Calculated properties

When BeCdGe2As4 [I-4] is calculated with r2SCAN, the V/N is 22.4 Å³/atom.
We ran r2SCAN+rVV10 on amorphous Se$_{44}$Ge$_{37}$Sb$_{19}$ (remark: a learned potential made the glass) and found that its electronic dielectric constant is 13.2 and its static dielectric constant is 28.4.
We ran r2SCAN on Co$_3$AlO$_6$ [R3, #146] and found that its formation energy is -1.80 eV atom⁻¹.
When ordered Ga$_{0.8}$Al$_{0.2}$Sb [R3m, #160] (at T = 600 K) is calculated with r2SCAN+rVV10, the cubic-to-harmonic force ratio in percent at classical thermal displacements is 24, the four-phonon percentage of the total scattering rate of heat-carrying phonons is 32 and the percentage contribution of tunneling to thermal conductivity is 1.
When Bi$_2$MnTe$_4$ [R$\bar{3}$m, #166] (at T = 300 K) is calculated with r2SCAN+rVV10, the cubic-to-harmonic force ratio in percent at classical thermal displacements is 22, the four-phonon percentage of the total scattering rate of heat-carrying phonons is 9 and the percentage contribution of tunneling to thermal conductivity is 10.
When Ag2HgSiS2Te2 [Aem2] is calculated with PBEsol, the formation energy is -0.18 eV atom⁻¹.
When TlSnCl$_3$ [Cmcm, #63] is calculated with r2SCAN+rVV10, the energy above the convex hull is 33 meV/atom, the cohesive energy per atom is 3.15 eV atom⁻¹, the density ρ is 4.92 g/cc and the DFT+SOC formation energy is -1.159 eV atom⁻¹.
We ran r2SCAN+rVV10 on amorphous Te$_{76}$Si$_{15}$Sb$_9$ (remark: a learned potential made the glass; this method failed its lab check; its conductivities tend to be low) and found that its Allen-Feldman thermal conductivity at 600 K is 0.117 W/(m K).
When RbCaRhF$_6$ [F$\bar{4}$3m, #216] is calculated with HSE06, the calculated smallest valence-to-conduction band gap at the same k-point is 4.698 eV.
We ran r2SCAN+U on CuGaCrO$_4$ [P4$_1$22, #91] and found that its energy above the convex hull is 40 meV/atom and its density ρ is 5.79 g/cc.
When SrGeIrO$_6$ [P$\bar{3}$1c, #163] (at T = 600 K) is calculated with r2SCAN, the 50% quantile of the κ$_L$-weighted phonon frequency distribution for a 100 nm grain size is 71 1/cm and the 90% quantile of the κ$_L$-weighted phonon frequency distribution for a 100 nm grain size is 169 1/cm.
We ran HSE06 on Ga$_3$Al$_5$PAs$_7$ [R3m, #160] and found that its calculated smallest valence-to-conduction band gap at the same k-point is 2.088 eV.